{"formula": "rock-salt ScS", "sg": "Fm-3m", "xc": "PET-MAD, harmonic (on a structure that the potential relaxed and DFT didn't)", "ratio of the lowest phonon gap's upper edge to its lower (1 if there is no gap) by a learned potential": 1.44, "zero-point energy by a learned potential [meV per atom]": 41.0, "vibrational entropy at 298 K by a learned potential [J/(mol K)]": 53.8, "harmonic heat capacity at 298 K by a learned potential [J/(mol K)]": 45.0}
{"formula": "KNaAl2Si6O16", "sg": "Cm", "xc": "a learned potential, harmonic, on a structure that the potential relaxed and DFT didn't", "ratio of the lowest phonon gap's upper edge to its lower (1 if there is no gap) by a learned potential": 1.2, "zero-point energy by a learned potential [meV per atom]": 96.2, "vibrational entropy at 298 K by a learned potential [J/(mol K)]": 421}
{"formula": "Ru2CuSb", "sg": "Fm-3m", "case": "element: Sb", "xc": "PET-OMAD, harmonic (on a structure that the potential relaxed and DFT didn't)", "ratio of the lowest phonon gap's upper edge to its lower (1 if there is no gap) by a learned potential": 1, "zero-point energy by a learned potential [meV per atom]": 29.5, "vibrational entropy at 298 K by a learned potential [J/(mol K)]": 134.8, "harmonic heat capacity at 298 K by a learned potential [J/(mol K)]": 94.8, "mean frequency of Sb's vibrations by a learned potential [cm⁻¹]": 162, "root-mean-square displacement of Sb along one axis at 298 K by a learned potential [Å]": 0.065}
{"formula": "Zr3ReIn2", "sg": "P4/mmm", "xc": "PET-OMAD, harmonic (on a structure that the potential relaxed and DFT didn't)", "ratio of the lowest phonon gap's upper edge to its lower (1 if there is no gap) by a learned potential": 1, "zero-point energy by a learned potential [meV per atom]": 26.1, "vibrational entropy at 298 K by a learned potential [J/(mol K)]": 222.0, "harmonic heat capacity at 298 K by a learned potential [J/(mol K)]": 143.4}
{"formula": "KCu4Se4", "sg": "Cmmm", "case": "element: Cu", "xc": "PET-MAD, harmonic (on a structure that the potential relaxed and DFT didn't)", "ratio of the lowest phonon gap's upper edge to its lower (1 if there is no gap) by a learned potential": 1.08, "zero-point energy by a learned potential [meV per atom]": 23.5, "vibrational entropy at 298 K by a learned potential [J/(mol K)]": 370.8, "harmonic heat capacity at 298 K by a learned potential [J/(mol K)]": 216.0, "mean frequency of Cu's vibrations by a learned potential [cm⁻¹]": 132, "root-mean-square displacement of Cu along one axis at 298 K by a learned potential [Å]": 0.144}
{"formula": "Zr2TiTc2", "sg": "I4mm", "xc": "a learned potential, harmonic, on a structure that the potential relaxed and DFT didn't", "ratio of the lowest phonon gap's upper edge to its lower (1 if there is no gap) by a learned potential": 1, "zero-point energy by a learned potential [meV per atom]": 31.4, "vibrational entropy at 298 K by a learned potential [J/(mol K)]": 160.0}
{"formula": "Ba3ZrO5", "sg": "P4/mmm", "xc": "a learned potential, harmonic, on a structure that the potential relaxed and DFT didn't", "ratio of the lowest phonon gap's upper edge to its lower (1 if there is no gap) by a learned potential": 1, "zero-point energy by a learned potential [meV per atom]": 44.2, "vibrational entropy at 298 K by a learned potential [J/(mol K)]": 270.0}
{"formula": "ScP", "sg": "Fm-3m", "xc": "PET-MAD, harmonic (on a structure that the potential relaxed and DFT didn't)", "ratio of the lowest phonon gap's upper edge to its lower (1 if there is no gap) by a learned potential": 1, "zero-point energy by a learned potential [meV per atom]": 43.6, "vibrational entropy at 298 K by a learned potential [J/(mol K)]": 49.2, "harmonic heat capacity at 298 K by a learned potential [J/(mol K)]": 44.6}
{"formula": "Mg2MnWO6", "sg": "R3", "xc": "PET-OMat, harmonic (on a structure that the potential relaxed and DFT didn't)", "ratio of the lowest phonon gap's upper edge to its lower (1 if there is no gap) by a learned potential": 1.07, "zero-point energy by a learned potential [meV per atom]": 66.4, "vibrational entropy at 298 K by a learned potential [J/(mol K)]": 186, "harmonic heat capacity at 298 K by a learned potential [J/(mol K)]": 192}
{"formula": "Na13Ca2U2P3", "sg": "P-3m1", "xc": "PET-OMat, harmonic, on a structure that the potential relaxed and DFT didn't", "ratio of the lowest phonon gap's upper edge to its lower (1 if there is no gap) by a learned potential": 1.52, "zero-point energy by a learned potential [meV per atom]": 21.5, "vibrational entropy at 298 K by a learned potential [J/(mol K)]": 880}
{"formula": "Sr4FeO5", "sg": "Immm", "xc": "a learned potential, harmonic, on a structure that the potential relaxed and DFT didn't", "ratio of the lowest phonon gap's upper edge to its lower (1 if there is no gap) by a learned potential": 1.21, "zero-point energy by a learned potential [meV per atom]": 45.7, "vibrational entropy at 298 K by a learned potential [J/(mol K)]": 258}
{"formula": "NaZnF3 (sodium trifluorozincate)", "sg": "R3", "xc": "a learned potential, harmonic, on a structure that the potential relaxed and DFT didn't", "ratio of the lowest phonon gap's upper edge to its lower (1 if there is no gap) by a learned potential": 1.09, "zero-point energy by a learned potential [meV per atom]": 44.2, "vibrational entropy at 298 K by a learned potential [J/(mol K)]": 137.0}
{"formula": "Na2GeO3 (sodium metagermanate)", "sg": "Cmc21", "case": "element: Na", "xc": "a learned potential, harmonic, on a structure that the potential relaxed and DFT didn't", "ratio of the lowest phonon gap's upper edge to its lower (1 if there is no gap) by a learned potential": 1.06, "zero-point energy by a learned potential [meV per atom]": 64.5, "vibrational entropy at 298 K by a learned potential [J/(mol K)]": 125.4, "mean frequency of Na's vibrations by a learned potential [cm⁻¹]": 208, "root-mean-square displacement of Na along one axis at 298 K by a learned potential [Å]": 0.110}
{"formula": "Ti4N5", "sg": "I4/m", "xc": "a learned potential, harmonic, on a structure that the potential relaxed and DFT didn't", "ratio of the lowest phonon gap's upper edge to its lower (1 if there is no gap) by a learned potential": 1, "zero-point energy by a learned potential [meV per atom]": 77.0, "vibrational entropy at 298 K by a learned potential [J/(mol K)]": 130.5}
{"formula": "Zr2Rh", "sg": "P6222", "xc": "a learned potential, harmonic, on a structure that the potential relaxed and DFT didn't", "ratio of the lowest phonon gap's upper edge to its lower (1 if there is no gap) by a learned potential": 1, "zero-point energy by a learned potential [meV per atom]": 23.2, "vibrational entropy at 298 K by a learned potential [J/(mol K)]": 120.3}
{"formula": "SrCaSi", "sg": "Pnma", "case": "element: Sr", "xc": "a learned potential, harmonic, on a structure that the potential relaxed and DFT didn't", "ratio of the lowest phonon gap's upper edge to its lower (1 if there is no gap) by a learned potential": 1, "zero-point energy by a learned potential [meV per atom]": 28.6, "vibrational entropy at 298 K by a learned potential [J/(mol K)]": 106.5, "mean frequency of Sr's vibrations by a learned potential [cm⁻¹]": 95, "root-mean-square displacement of Sr along one axis at 298 K by a learned potential [Å]": 0.115}
{"formula": "AcCdInO4", "sg": "Pnma", "xc": "PET-MAD, harmonic, on a structure that the potential relaxed and DFT didn't", "ratio of the lowest phonon gap's upper edge to its lower (1 if there is no gap) by a learned potential": 1.08, "zero-point energy by a learned potential [meV per atom]": 48.9, "vibrational entropy at 298 K by a learned potential [J/(mol K)]": 187.6}
{"formula": "KNa3Ca4B4O12", "sg": "P1", "xc": "a learned potential, harmonic, on a structure that the potential relaxed and DFT didn't", "ratio of the lowest phonon gap's upper edge to its lower (1 if there is no gap) by a learned potential": 1.36, "zero-point energy by a learned potential [meV per atom]": 84.3, "vibrational entropy at 298 K by a learned potential [J/(mol K)]": 458}
{"formula": "NiIr2Be3", "sg": "Cmcm", "case": "element: Ni", "xc": "a learned potential, harmonic, on a structure that the potential relaxed and DFT didn't", "ratio of the lowest phonon gap's upper edge to its lower (1 if there is no gap) by a learned potential": 1.66, "zero-point energy by a learned potential [meV per atom]": 58.3, "vibrational entropy at 298 K by a learned potential [J/(mol K)]": 130.8, "mean frequency of Ni's vibrations by a learned potential [cm⁻¹]": 215, "root-mean-square displacement of Ni along one axis at 298 K by a learned potential [Å]": 0.061}
{"formula": "La6B2N7", "sg": "C2/m", "xc": "a learned potential, harmonic, on a structure that the potential relaxed and DFT didn't", "ratio of the lowest phonon gap's upper edge to its lower (1 if there is no gap) by a learned potential": 1.01, "zero-point energy by a learned potential [meV per atom]": 63.2, "vibrational entropy at 298 K by a learned potential [J/(mol K)]": 340}
{"formula": "Na2UF6", "sg": "P-3", "xc": "PET-OMat, harmonic (on a structure that the potential relaxed and DFT didn't)", "ratio of the lowest phonon gap's upper edge to its lower (1 if there is no gap) by a learned potential": 1, "zero-point energy by a learned potential [meV per atom]": 39.4, "vibrational entropy at 298 K by a learned potential [J/(mol K)]": 262.8, "harmonic heat capacity at 298 K by a learned potential [J/(mol K)]": 202.5}
{"formula": "Na2SrSnS4", "sg": "Fmm2", "xc": "a learned potential, harmonic, on a structure that the potential relaxed and DFT didn't", "ratio of the lowest phonon gap's upper edge to its lower (1 if there is no gap) by a learned potential": 1.13, "zero-point energy by a learned potential [meV per atom]": 33.4, "vibrational entropy at 298 K by a learned potential [J/(mol K)]": 271.2}
{"formula": "NaLiN2O6", "sg": "R-3", "case": "element: Li", "xc": "a learned potential, harmonic, on a structure that the potential relaxed and DFT didn't", "ratio of the lowest phonon gap's upper edge to its lower (1 if there is no gap) by a learned potential": 1.74, "zero-point energy by a learned potential [meV per atom]": 99.4, "vibrational entropy at 298 K by a learned potential [J/(mol K)]": 190, "mean frequency of Li's vibrations by a learned potential [cm⁻¹]": 279, "root-mean-square displacement of Li along one axis at 298 K by a learned potential [Å]": 0.155}
{"formula": "Li5BC2", "sg": "C2/m", "xc": "a learned potential, harmonic, on a structure that the potential relaxed and DFT didn't", "ratio of the lowest phonon gap's upper edge to its lower (1 if there is no gap) by a learned potential": 1.39, "zero-point energy by a learned potential [meV per atom]": 83.4, "vibrational entropy at 298 K by a learned potential [J/(mol K)]": 119.2}
{"formula": "Ba2ZrTiO6", "sg": "Fm-3m", "xc": "a learned potential, harmonic, on a structure that the potential relaxed and DFT didn't", "ratio of the lowest phonon gap's upper edge to its lower (1 if there is no gap) by a learned potential": 1.39, "zero-point energy by a learned potential [meV per atom]": 56.4, "vibrational entropy at 298 K by a learned potential [J/(mol K)]": 225}
{"formula": "ZrOsSn", "sg": "P-62m", "case": "element: Sn", "xc": "a learned potential, harmonic, on a structure that the potential relaxed and DFT didn't", "ratio of the lowest phonon gap's upper edge to its lower (1 if there is no gap) by a learned potential": 1, "zero-point energy by a learned potential [meV per atom]": 27.9, "vibrational entropy at 298 K by a learned potential [J/(mol K)]": 105.3, "mean frequency of Sn's vibrations by a learned potential [cm⁻¹]": 159, "root-mean-square displacement of Sn along one axis at 298 K by a learned potential [Å]": 0.063}
{"formula": "GdAlO3 (gadolinium orthoaluminate)", "sg": "R-3c", "xc": "a learned potential, harmonic, on a structure that the potential relaxed and DFT didn't", "ratio of the lowest phonon gap's upper edge to its lower (1 if there is no gap) by a learned potential": 1, "zero-point energy by a learned potential [meV per atom]": 73.4, "vibrational entropy at 298 K by a learned potential [J/(mol K)]": 88.5}
{"formula": "CsInGeTe4", "sg": "P2", "case": "element: In", "xc": "PET-OMAD, harmonic (on a structure that the potential relaxed and DFT didn't)", "ratio of the lowest phonon gap's upper edge to its lower (1 if there is no gap) by a learned potential": 1.27, "zero-point energy by a learned potential [meV per atom]": 18.3, "vibrational entropy at 298 K by a learned potential [J/(mol K)]": 350.7, "harmonic heat capacity at 298 K by a learned potential [J/(mol K)]": 170.1, "mean frequency of In's vibrations by a learned potential [cm⁻¹]": 110, "root-mean-square displacement of In along one axis at 298 K by a learned potential [Å]": 0.172}
{"formula": "Mg3In2N4", "sg": "P-3m1", "xc": "a learned potential, harmonic, on a structure that the potential relaxed and DFT didn't", "ratio of the lowest phonon gap's upper edge to its lower (1 if there is no gap) by a learned potential": 1.04, "zero-point energy by a learned potential [meV per atom]": 65.0, "vibrational entropy at 298 K by a learned potential [J/(mol K)]": 176.4}
{"formula": "ZrOsH2", "sg": "P4/mmm", "case": "element: H", "xc": "PET-MAD, harmonic (on a structure that the potential relaxed and DFT didn't)", "ratio of the lowest phonon gap's upper edge to its lower (1 if there is no gap) by a learned potential": 2.03, "zero-point energy by a learned potential [meV per atom]": 85.2, "vibrational entropy at 298 K by a learned potential [J/(mol K)]": 91.2, "harmonic heat capacity at 298 K by a learned potential [J/(mol K)]": 66.8, "mean frequency of H's vibrations by a learned potential [cm⁻¹]": 799, "root-mean-square displacement of H along one axis at 298 K by a learned potential [Å]": 0.171}
{"formula": "NaF2", "sg": "P-1", "xc": "a learned potential, harmonic, on a structure that the potential relaxed and DFT didn't", "ratio of the lowest phonon gap's upper edge to its lower (1 if there is no gap) by a learned potential": 2.25, "zero-point energy by a learned potential [meV per atom]": 42.4, "vibrational entropy at 298 K by a learned potential [J/(mol K)]": 94.8}
{"formula": "CaCd2Al2", "sg": "I4/mmm", "case": "element: Ca", "xc": "PET-MAD, harmonic (on a structure that the potential relaxed and DFT didn't)", "ratio of the lowest phonon gap's upper edge to its lower (1 if there is no gap) by a learned potential": 1.41, "zero-point energy by a learned potential [meV per atom]": 28.7, "vibrational entropy at 298 K by a learned potential [J/(mol K)]": 185.0, "harmonic heat capacity at 298 K by a learned potential [J/(mol K)]": 117.5, "mean frequency of Ca's vibrations by a learned potential [cm⁻¹]": 130, "root-mean-square displacement of Ca along one axis at 298 K by a learned potential [Å]": 0.120}